orthorhombic CaAu10Zn2 [Fmmm, orthorhombic] by r2SCAN → plasma frequency 5.31 eV, rms Fermi velocity 8.35 ×10⁵ m/s, resistivity times mean free path 15.2 ×10⁻¹⁶ Ω m², lowest plasma frequency 5.05 eV, highest plasma frequency 5.51 eV, resistivity times mean free path along best axis 13.5 ×10⁻¹⁶ Ω m²
InxAl1−xAs (x = 0.4375)–In0.5Al0.0625Ga0.4375As heterointerface on a (001) InP substrate by HSE06 with spin–orbit coupling → electron barrier from the first layer into the second -0.536 eV, hole barrier from the first layer into the second -0.250 eV, calculated first layer's gap 1.528 eV, calculated second layer's gap 0.742 eV
monoclinic Y2AuGa [P21/m, monoclinic] by r2SCAN → electrons per atom (filled shells, Ga 4p) 2.7, band centre from the Fermi level (filled shells, Ga 4p) -1.69 eV
monoclinic UPuO5 [C2/c, monoclinic] by r2SCAN+U → energy above hull 78 meV/atom, density 8.30 g/cm³
cubic TlBiSe2 [Fd-3m, cubic] by r2SCAN (remark: without spin-orbit coupling) → calculated band gap 0.34 eV
trigonal HgTe4 [P3121, trigonal] by r2SCAN+rVV10 → calculated band gap 0.87 eV
monoclinic ZnInGa4 [C2/m, monoclinic] by r2SCAN → quadrupole coupling size (In) 45.1 MHz, highest NQR line (In) 7.50 MHz
MnPd12Au3 [P4/mmm] by r2SCAN → formation energy -0.14 eV/atom
triclinic Ru2Sn13 [P-1, triclinic] by r2SCAN → resistivity times mean free path along worst axis 36.3 ×10⁻¹⁶ Ω m²
tetragonal Ca2Sn2AsP [P4mm, tetragonal] by mBEEF → volume 26.7 Å³/atom
trigonal Ba3P2 [P-3m1, trigonal] by PBEsol → calculated smallest direct gap 0.252 eV
trigonal FrCm(SeO4)2 [P-3, trigonal] by r2SCAN → mean Bader charge (Fr) 0.94 e, mean Bader charge (Cm) 2.30 e, mean Bader charge (Se) 3.00 e, mean Bader charge (O) -1.16 e
rhombohedral Al4BAs5 [R3m, rhombohedral] by TM → hole mass (harmonic mean over directions) 0.211 m_e
orthorhombic Ti5MnFe6 [Immm, orthorhombic] by r2SCAN → states at the Fermi level 0.86 per eV per atom
rhombohedral Y8Sn3BiTe4 [R-3m, rhombohedral] by r2SCAN+rVV10 → states at the Fermi level per eV per atom of its element (Te 5p) 0.045
cubic Y2O3 [Ia-3, cubic], zirconium substitutional on yttrium adjacent to a calcium substitutional on yttrium by PBE0 → binding energy (positive if they attract) (Ca_Y(0) + Zr_Y(+1) → Ca_Y–Zr_Y(+1)) 0.17 eV, binding energy (positive if they attract) (Ca_Y(-1) + Zr_Y(+1) → Ca_Y–Zr_Y(0)) 0.37 eV, binding energy (positive if they attract) (Ca_Y(-1) + Zr_Y(0) → Ca_Y–Zr_Y(-1)) 0.07 eV, binding energy (positive if they attract) (Ca_Y(-1) + Zr_Y(-1) → Ca_Y–Zr_Y(-2)) -0.18 eV